Simulation summary

| crystal | symmetry | functional | result |
|---|---|---|---|
| Cu6Hf2ZrAs6 | No. 162 | GGA-PBEsol | volume of the conventional unit cell 250.5 Å³; number of atoms in the cell 15; volume per atom 16.70 Å³ |
| ScZrGa | No. 129 | GGA-PBEsol | volume of the conventional unit cell (Z = 2) 119.4 Å³ |